First-principles data

HSE06 gives MgCu$_{2}$SiSe$_{4}$ in Pmn2$_{1}$, orthorhombic a calculated min. direct gap of 2.15 eV and a calculated fundamental gap including spin–orbit effects of 2.11 eV. r²SCAN gives EuRb$_{3}$Si$_{2}$O$_{7}$ in P6$_{3}$/mmc, hexagonal a net magnetic moment μ of 0.46 μ_B/atom. r²SCAN predicts that PtAgAsS$_{2}$ in Cmc2$_{1}$, orthorhombic has a distance between the nearest arsenic and sulfur atoms of 2.25 Å, a distance between the nearest platinum and sulfur atoms of 2.39 Å and a distance between the nearest silver and sulfur atoms of 2.44 Å. HSE06 predicts that Np$_{2}$O$_{2}$Te in I4/mmm, tetragonal has a calculated band gap of 2.09 eV. r²SCAN predicts that AlYAs$_{2}$ in P3m1, trigonal has a K$_{0}$ of 67 GPa. PBEsol predicts that PdNi2 in P-3m1 (+1.5% biaxial strain in the (0001) plane) has a ⟨σ$_{∥}$⟩ (tension positive) of 5.480 GPa. r²SCAN predicts that a neutral vacancy on the Zn sublattice in melilite-type ZnSr$_{2}$Ge$_{2}$OS$_{6}$ (Zn-rich) has a change in total magnetic moment of 0.0 μ_B. r²SCAN gives Zn$_{6}$Ag$_{9}$Sr$_{2}$ in P6/mmm, hexagonal a plasma energy ħω_p of 5.25 eV, a r.m.s. Fermi speed of 8.33 ×10⁵ m/s, an interconnect figure of merit ρλ of 16.6 ×10⁻¹⁶ Ω m², a minimum plasma energy ħω_p of 4.15 eV, a max. plasma freq. of 6.95 eV and a product of resistivity and electron mean free path along the most favourable axis of 10.8 ×10⁻¹⁶ Ω m². r²SCAN predicts that Ga$_{2}$YBO$_{6}$ in C2/c, monoclinic has a m$_{e}$* of 0.48 m_e. r²SCAN with spin–orbit coupling predicts that mobile holes (h⁺) in Ga$_{2}$CuAsSe$_{2}$ in I$\bar{4}$m2, tetragonal (remark: The undoped crystal's own electrons and holes change the coefficient by 10 μV/K or more up to 10¹⁸ per cm³ at 300 K, up to 10¹⁹ at 600 K and up to 10²⁰ at 900 K, and the second set's often at heavier doping and lower temperature too. Those values, of which some even have their sign reversed, hang on the gap, and on giving electrons and holes the same relaxation time. r2SCAN usually makes a gap too narrow. HSE06 gives these bands a gap of 0.82 eV) has a Seebeck coefficient at 900 K and a carrier concentration of 1e+18 cm⁻³ of -82 μV K⁻¹, a Seebeck coefficient at 900 K and a carrier concentration of 1e+19 cm⁻³ of 16 μV K⁻¹, a Seebeck coefficient at 900 K and a carrier concentration of 1e+20 cm⁻³ of 285 μV K⁻¹ and a Seebeck coefficient at 900 K and a carrier concentration of 1e+21 cm⁻³ of 151 μV K⁻¹. r²SCAN gives Al$_{2}$CoZr$_{6}$ in P$\bar{6}$2m, hexagonal an electronic density of states at the Fermi level N(E$_{F}$) of 0.99 per eV per atom. r²SCAN+U gives FeBiCa$_{2}$O$_{6}$ in C2/m, monoclinic a largest sphere-integrated spin magnetisation of 3.96 μ_B. HSE06 predicts that MoV$_{2}$O$_{6}$ in P$\bar{3}$1m, trigonal (on the lattice of Ta2MoO6) has a largest on-site spin moment of 1.719 μ_B. r²SCAN predicts that Cu6SnMoSe4S4 in Imm2 has a density ρ of 5.138 g/cm^3, a mean NN distance of 2.327 Å, an a of 7.777 Å, a b of 7.834 Å, a length of lattice vector c of 11.03 Å and an average nearest-neighbor distance at the 10-coordinate Mo site of 2.575 Å. r²SCAN+rVV10 with HSE06 band edges gives orthorhombic ScAlN$_{2}$(010) [wurtzite (10-10)] on a cubic strontium fluoride (110) substrate a band offset VBM(film) − VBM(substrate) of 5.82 eV and a band offset CBM(film) − CBM(substrate) of 0.955 eV. r²SCAN+U predicts that CaLaMo2O8 in I-4 has a G of 27.9 GPa, an elastic modulus of 76.3 GPa, a Poisson coefficient of 0.37, a density ρ of 5.06 g/cm^3, a bulk modulus (K) of 95.7 GPa and an elastic anisotropy (universal index) of 5.2.